First-principles data

r²SCAN+U+rVV10 predicts that Sn₂VI₆ (#12) has an in-plane hole mass of 1.2 m_e, a hole density-of-states effective mass of 0.63 m_e, a valence band effective density of states Nv at 300 K of 1.3e+19 per cm³, a splitting between the top valence band and the next same-spin band of 0.48 eV and an absolute VBM↑–VBM↓ separation of 0.23 eV.
r²SCAN+rVV10 shifted to the HSE06 gap predicts that CsNaAg₂Po₂ (#164) has a refractive index extrapolated to infinite wavelength of 3.00, a high-frequency dielectric constant ε∞ of 9.02, an optical constant n at 589 nm of 2.90, a zero-frequency electronic birefringence Δn(0) of 0.479, a birefringence at a wavelength of 589 nm of 0.039 and an optical absorption edge at 1 μm⁻¹ (direct transitions only) of 0.67 eV.
DFT-r2SCAN predicts that Cs₂NaTaSe₄ (#121) has a lowest zone-centre optic mode frequency (negative when imaginary) of 31.45 cm^-1, an average high-frequency dielectric constant of 3.923, an orientationally averaged refractive index in the long-wavelength limit of 1.981 and a linear birefringence (e-ray index minus o-ray index) of -0.013.
DFT-r2SCAN gives CaLa (#164) a spontaneous magnetization of 0.020 T and a spin polarization at EF of -13 %.
r²SCAN+U gives Ruddlesden–Popper SrLa₂Fe₂O₇ (#139) a distance between the nearest iron and oxygen atoms of 1.94 Å, a distance between the nearest lanthanum and oxygen atoms of 2.35 Å and a distance between the nearest strontium and oxygen atoms of 2.76 Å.
DFT-r2SCAN predicts that FeIr₂Al₃ (#123) has a net magnetic moment μ of 0.02 μB per atom.
PBEsol+DMFT gives VNi₂Te₆ (#12) (under an applied pressure of 6 GPa) a largest long-lived d-shell local moment in the paramagnetic state of 1.657 μ_B, an instantaneous d-shell moment (maximum over sites) of 2.382 μ_B and a mass enhancement factor of 2.313.
DFT-r2SCAN predicts that CsK₂Fe₈Te₈ (#8) (remark: with spin-orbit coupling) has an energy above the lowest-energy combination of other phases of 51 meV/atom.
DFT-r2SCAN gives ScMgAl₂ (#123) an Im ε_inter at ħω = 0.5 eV of 26, an Im ε_inter at ħω = 0.75 eV of 23, an Im ε_inter at ħω = 1 eV of 20, an Im ε_inter at ħω = 1.25 eV of 16, an Im ε_inter at ħω = 1.5 eV of 23 and an Im ε_inter at ħω = 2 eV of 27.
optB88-vdW gives Sc₂Ni₂Ga (#71) (cell parameters taken from Sc₂Ni₂Si) (remark: doubtful: the average over energy may be far from the value at the Fermi level itself, and can even change the other way) a near-Fermi-level density of states (DOS, window half-width ≈ 0.2 eV) of 0.858 states/eV per atom.
r²SCAN with HSE06 band edges predicts that the Cu_{Ag} defect in AgCu₃O₂ (#166) (at the chemical potential limit most favorable to the defect) (remark: Its formation energy is below zero at every Fermi level, so either the crystal takes up this defect in bulk, or a competing phase that would limit it isn't listed) has a defect formation energy at the valence band maximum (q = 0) of -0.12 eV.
r²SCAN, against HSE06's band edges predicts that the Ni_{In} defect in wurtzite InAs has an acceptor CTL w.r.t. VBM of 0.33 eV and a deepest defect level measured from the nearest band edge of 0.06 eV.
r²SCAN and r²SCAN+rVV10 gives SeO₂ (#19) (remark: signs depend on the cell's orientation) an electronic term of the EO tensor element r63 of 1.47 pm/V, an electronic term of the EO tensor element r41 of 1.42 pm/V and an electronic term of the EO tensor element r52 of 1.10 pm/V.
DFT-r2SCAN predicts that CaCu₂SiSe₄ (#121) has a formation energy of -0.80 eV per atom.
DFT-HSE06 gives the F_{O}–F_{O} pair in α-SnO (#129) a pairing energy for p-type limit, EF = Ev (energy cost of separating the pair) of -0.14 eV, a pairing energy for EF = Ev + Eg/2 (energy cost of separating the pair) of -0.14 eV, a pairing energy for n-type limit, EF = Ec (energy cost of separating the pair) of -0.14 eV and a pairing energy for neutral pair from neutral constituents (energy cost of separating the pair) of -0.14 eV.
DFT-r2SCAN gives TiPdGe (F-43m) (+1.5% biaxial strain in the (110) plane) a lowest zone-centre optic mode frequency (negative when imaginary) of 195.7 cm^-1.
DFT-r2SCAN predicts that Zr₄MoRu₃ (#123) has a ħω_p of 4.91 eV, an rms band velocity at the Fermi level of 5.73 ×10⁵ m/s, a ρ0 × λ of 12.7 ×10⁻¹⁶ Ω m², a minimum plasma frequency of 3.98 eV, a largest intraband plasma frequency of 5.32 eV and a ρλ along the most favorable axis of 10.5 ×10⁻¹⁶ Ω m².
DFT-r2SCAN predicts that Ca2LaN (P4/nmm) has a density of 3.31 g/cm3, an energy above the lowest-energy combination of other phases of 37 meV/atom, a cohesive energy of the solid of 3.96 eV per atom and a total DOS at the Fermi energy of 0.62 per eV per atom.
DFT-r2SCAN gives Sr2Cu4GaGe3 (P-4m2) a N_4d(EF) of Sr in states/(eV·Sr atom) of 0.40, a N_3d(EF) of Cu in states/(eV·Cu atom) of 0.15, a N_4s(EF) of Ga in states/(eV·Ga atom) of 0.082, a N_4p(EF) of Ga in states/(eV·Ga atom) of 0.42, a N_4s(EF) of Ge in states/(eV·Ge atom) of 0.042 and a N_4p(EF) of Ge in states/(eV·Ge atom) of 0.54.
r²SCAN+U predicts that Cs₅CdNi₄F₁₅ (#194) has a net magnetic moment μ of 0.00 μB per atom.
r²SCAN with HSE06 band edges gives F on S's site in CaY2S4 (Pnma) (site 4c at 0.03 0.25 0.88) (remark: further charges may be stable) a (1+/0) defect level above the top of the valence band of 2.43 eV and a (1+/0) defect level below the bottom of the conduction band of 0.03 eV.
r²SCAN+rVV10 predicts that Rb3Tl3MgCl8 (R-3m) has a me* of 1.40 m_e.
DFT-r2SCAN gives YNiGa2Al2 (Cmcm) a resistivity–mean free path product along the worst axis of 30.9 ×10⁻¹⁶ Ω m².
DFT-PBEsol gives the (10-10) surface plane of YPt₂Ga (#194) (11.3 Å thin film) a vacuum work function of 3.76 eV.